Calculated properties

Al2GeSe (space group I-42d) by r2SCAN with spin–orbit coupling => undoped conductivity over relaxation time (900 K) 0.0012 ×10¹⁸ per Ω m s
AgZnGaSe3 (space group Cm) by r2SCAN with spin–orbit coupling (remark: The undoped crystal's own electrons and holes change the coefficient by 10 μV/K or more up to 10¹⁸ per cm³ at 600 K and up to 10¹⁹ at 900 K, and the second set's often at heavier doping and lower temperature too. Those values, of which some even have their sign reversed, hang on the gap, and on giving electrons and holes the same relaxation time. r2SCAN usually makes a gap too narrow. HSE06 gives these bands a gap of 1.14 eV) => undoped conductivity over relaxation time (600 K) 0.021 ×10¹⁸ per Ω m s, undoped conductivity over relaxation time (900 K) 0.22 ×10¹⁸ per Ω m s
Sr4PtTi3O12 (space group P4/m) by r2SCAN with spin–orbit coupling (remark: The undoped crystal's own electrons and holes change the coefficient by 10 μV/K or more up to 10¹⁸ per cm³ at 900 K, and the second set's often at heavier doping and lower temperature too. Those values hang on the gap, and on giving electrons and holes the same relaxation time. r2SCAN usually makes a gap too narrow. HSE06 gives these bands a gap of 2.66 eV) => undoped conductivity over relaxation time (a, 900 K) 0.0029 ×10¹⁸ per Ω m s, undoped conductivity over relaxation time (c, 900 K) 0.00014 ×10¹⁸ per Ω m s
Ca2Sc2Si2O (space group I4/mmm) by r2SCAN with spin–orbit coupling (remark: The undoped crystal's own electrons and holes change the coefficient by 10 μV/K or more up to 10²⁰ per cm³ at 300 K, up to 10²⁰ at 600 K and up to 10²¹ at 900 K, and the second set's often at heavier doping and lower temperature too. Those values, of which some even have their sign reversed, hang on the overlap, and on giving electrons and holes the same relaxation time. r2SCAN can close a real gap) => undoped conductivity over relaxation time (300 K) 34 ×10¹⁸ per Ω m s, undoped conductivity over relaxation time (600 K) 37 ×10¹⁸ per Ω m s, undoped conductivity over relaxation time (900 K) 41 ×10¹⁸ per Ω m s
CdI2-type hafnium(IV) sulfide by HSE06 with spin–orbit coupling => undoped conductivity over relaxation time (900 K) 0.00023 ×10¹⁸ per Ω m s
tetragonal thallium monoselenide by r2SCAN with spin–orbit coupling (remark: The undoped crystal's own electrons and holes change the coefficient by 10 μV/K or more up to 10¹⁸ per cm³ at 300 K, up to 10¹⁹ at 600 K and up to 10²⁰ at 900 K, and the second set's often at heavier doping and lower temperature too. Those values, of which some even have their sign reversed, hang on the gap, and on giving electrons and holes the same relaxation time. r2SCAN usually makes a gap too narrow. HSE06 gives these bands a gap of 0.44 eV) => undoped conductivity over relaxation time (a, 300 K) 0.14 ×10¹⁸ per Ω m s, undoped conductivity over relaxation time (a, 600 K) 1.3 ×10¹⁸ per Ω m s, undoped conductivity over relaxation time (a, 900 K) 3.3 ×10¹⁸ per Ω m s, undoped conductivity over relaxation time (c, 300 K) 0.14 ×10¹⁸ per Ω m s, undoped conductivity over relaxation time (c, 600 K) 1.3 ×10¹⁸ per Ω m s, undoped conductivity over relaxation time (c, 900 K) 3.5 ×10¹⁸ per Ω m s
lanthanum diarsenide (space group P21/c) by HSE06 with spin–orbit coupling => undoped conductivity over relaxation time (third, 300 K) 0.00042 ×10¹⁸ per Ω m s, undoped conductivity over relaxation time (third, 600 K) 0.054 ×10¹⁸ per Ω m s, undoped conductivity over relaxation time (third, 900 K) 0.38 ×10¹⁸ per Ω m s
BeSnAsP (space group Cc) by HSE06 with spin–orbit coupling => undoped conductivity over relaxation time (900 K) 0.0018 ×10¹⁸ per Ω m s
DyMgIn (space group P-62m) by r2SCAN with spin–orbit coupling (remark: The undoped crystal's own electrons and holes change the coefficient by 10 μV/K or more up to 10²⁰ per cm³ at 300 K, up to 10²¹ at 600 K and up to 10²¹ at 900 K, and the second set's often at heavier doping and lower temperature too. Those values, of which some even have their sign reversed, hang on the overlap, and on giving electrons and holes the same relaxation time. r2SCAN can close a real gap. In the DFT code and without spin-orbit coupling, HSE06 gives these bands no gap) => undoped conductivity over relaxation time (300 K) 61 ×10¹⁸ per Ω m s, undoped conductivity over relaxation time (600 K) 61 ×10¹⁸ per Ω m s, undoped conductivity over relaxation time (900 K) 63 ×10¹⁸ per Ω m s
HfPtSi (space group Pnma) by HSE06 with spin–orbit coupling => undoped conductivity over relaxation time (a, 300 K) 14 ×10¹⁸ per Ω m s, undoped conductivity over relaxation time (a, 600 K) 17 ×10¹⁸ per Ω m s, undoped conductivity over relaxation time (a, 900 K) 20 ×10¹⁸ per Ω m s, undoped conductivity over relaxation time (b, 300 K) 28 ×10¹⁸ per Ω m s, undoped conductivity over relaxation time (b, 600 K) 33 ×10¹⁸ per Ω m s, undoped conductivity over relaxation time (b, 900 K) 41 ×10¹⁸ per Ω m s
BeZnGe2As4 (space group I-4) by r2SCAN with spin–orbit coupling (remark: The undoped crystal's own electrons and holes change the coefficient by 10 μV/K or more up to 10¹⁸ per cm³ at 900 K, and the second set's often at heavier doping and lower temperature too. Those values hang on the gap, and on giving electrons and holes the same relaxation time. r2SCAN usually makes a gap too narrow. HSE06 gives these bands a gap of 1.20 eV) => undoped conductivity over relaxation time (a, 600 K) 0.0017 ×10¹⁸ per Ω m s, undoped conductivity over relaxation time (a, 900 K) 0.052 ×10¹⁸ per Ω m s, undoped conductivity over relaxation time (c, 600 K) 0.0014 ×10¹⁸ per Ω m s, undoped conductivity over relaxation time (c, 900 K) 0.042 ×10¹⁸ per Ω m s
3R-silver indium oxide by r2SCAN with spin–orbit coupling (remark: The undoped crystal's own electrons and holes change the coefficient by 10 μV/K or more up to 10¹⁸ per cm³ at 600 K and up to 10¹⁹ at 900 K, and the second set's often at heavier doping and lower temperature too. Those values, of which some even have their sign reversed, hang on the gap, and on giving electrons and holes the same relaxation time. r2SCAN usually makes a gap too narrow. HSE06 gives these bands a gap of 1.61 eV) => undoped conductivity over relaxation time (a, 600 K) 0.013 ×10¹⁸ per Ω m s, undoped conductivity over relaxation time (a, 900 K) 0.21 ×10¹⁸ per Ω m s, undoped conductivity over relaxation time (c, 600 K) 0.015 ×10¹⁸ per Ω m s, undoped conductivity over relaxation time (c, 900 K) 0.25 ×10¹⁸ per Ω m s